formula & space group & system & method & remark & top optical phonon [cm-1] \\
\hline
Ce$_2$RhIn$_8$ & P4/mmm, no. 123 & - & DFT-r2SCAN & without LO-TO splitting & 179 \\
LiIrO$_2$ & R$\bar{3}$m, no. 166 & - & r2SCAN+D3(BJ) & without LO-TO splitting & 517 \\
MgIr$_3$ & Imm2, no. 44 & - & DFT-HSE06 & without LO-TO splitting & 345 \\
Mg$_2$Zn$_3$S$_4$Te & R3m, no. 160 & +1.5% biaxial strain in the (0001) plane & DFT-r2SCAN & without LO-TO splitting & 396 \\
Gd8Sn3O8 & C2/m & - & DFT-r2SCAN & has imaginary modes; without LO-TO splitting & 547 \\
UNi4Al & F-43m & +3% biaxial strain in the (001) plane & DFT-HSE06 & without LO-TO splitting & 370 \\
In6PAs5 & R3 & - & GFN1-xTB (tight binding) & without LO-TO splitting & 326 \\
hydrophilite (calcium chloride) & - & - & r2SCAN+rVV10 & without LO-TO splitting & 255 \\